Calculated properties

With r²SCAN, we obtain for kesterite CZTSe(101) (outermost layer half a plane of Cu, subsurface Se and Cu) a vacuum work function of 5.24 eV.

With r²SCAN+rVV10, we obtain for Na$_{2}$BiAuCl$_{6}$ in P1 a Bader volume averaged over Na sites of 9.2 Å3, a Bader volume averaged over Bi sites of 20.6 Å3, a Bader volume averaged over Au sites of 29.1 Å3 and a Bader volume averaged over Cl sites of 32.7 Å3.

Calculations on CaY2Ag in P4mm with r²SCAN yield a net spin moment of 0.46 Bohr magnetons per atom.

Calculations on Bi$_{4}$As$_{3}$Te in Pm with r²SCAN+rVV10 yield a partial DOS of Bi 6s states at E$_{F}$ per eV and Bi atom of 0.013, a partial DOS of Bi 6p states at E$_{F}$ per eV and Bi atom of 0.54, a partial DOS of As 4s states at E$_{F}$ per eV and As atom of 0.074, a partial DOS of As 4p states at E$_{F}$ per eV and As atom of 0.11, a partial DOS of Te 5s states at E$_{F}$ per eV and Te atom of 0.061 and a partial DOS of Te 5p states at E$_{F}$ per eV and Te atom of 0.19.

With r²SCAN, we obtain for InPF$_{6}$ in R-3m a n(In 5s) per atom summed over filled states of 2.0, an occupied In 5s band center relative to the valence band maximum of -0.45 eV, a n(In 5p) per atom summed over filled states of 0.3, an occupied In 5p band center relative to the valence band maximum of -4.61 eV, a n(P 3p) per atom summed over filled states of 0.8 and an occupied P 3p band center relative to the valence band maximum of -7.42 eV.

Calculations on ZrNiP$_{2}$ in P4/nmm with r²SCAN yield a ħω_p,a of 4.5 eV and a c-axis plasma frequency of 2.2 eV.

With r²SCAN, we obtain for Sr$_{4}$RhTaO$_{8}$ in Cmmm a F$_{vib}$ including zero-point energy at 50 K of 55 meV per atom, a F$_{vib}$ including zero-point energy at 100 K of 53 meV per atom, a F$_{vib}$ including zero-point energy at 200 K of 41 meV per atom, a F$_{vib}$ including zero-point energy at 298 K of 20 meV per atom, a F$_{vib}$ including zero-point energy at 600 K of -83 meV per atom and a F$_{vib}$ including zero-point energy at 1000 K of -275 meV per atom.

With r²SCAN+rVV10 with HSE06 band edges, we obtain for the Fm-3m CaS(100)/Fd-3m MgAl$_{2}$O$_{4}$(100) heterointerface a valence band offset (film relative to the substrate) of 1.93 eV and a conduction band offset (film relative to the substrate) of -1.95 eV.

With r²SCAN+rVV10, we obtain for CaLaBiTe in R3m a n(La 5d) per atom summed over filled states of 1.9, a n(La 4f) per atom summed over filled states of 0.2, an occupied La 4f band center relative to the valence band maximum of -1.15 eV, a n(Bi 6s) per atom summed over filled states of 1.7, an occupied Bi 6s band center relative to the valence band maximum of -9.81 eV and a n(Bi 6p) per atom summed over filled states of 4.2.

With r²SCAN, we obtain for Ba$_{2}$PdScO$_{6}$ in Fm-3m an imaginary part of the interband dielectric function at 0.5 eV of 2.5, an imaginary part of the interband dielectric function at 0.75 eV of 1.9, an imaginary part of the interband dielectric function at 1 eV of 2.6, an imaginary part of the interband dielectric function at 1.25 eV of 1.9, an imaginary part of the interband dielectric function at 1.5 eV of 0.42 and an imaginary part of the interband dielectric function at 2 eV of 1.3.

With r²SCAN+SOC, we obtain for Mn$_{3}$Fe$_{2}$ in R-3m a MAE per unit volume of -3.24 MJ/m³ and a magnetocrystalline anisotropy energy of -0.27 meV per magnetic atom.

With r²SCAN, we obtain for SrIn5Al in P4/mmm an average Bader charge of Sr of 1.27 e, an average Bader charge of In of -0.33 e and an average Bader charge of Al of 0.40 e.